Fr2MoOCl5 (space group I4mm, #107) / BEEF-vdW (remark: other calculations of this phase find no net moment) / total spin moment 1.00 μB per formula unit
Hf3Se (space group Cmcm, #63) / DFT (r2SCAN) / total spin moment 0.00 μB per formula unit